compound	symmetry	theory	result
AgAlSe$_2$O$_8$	#12	DFT (PBEsol)	unit-cell volume 315.6 Å³; number of atoms in the cell 24
Pt3Pd3Ge2Si	P-6	PET-OMAD-S (machine-learned potential)	unit-cell volume (Z = 1) 133.5 Å³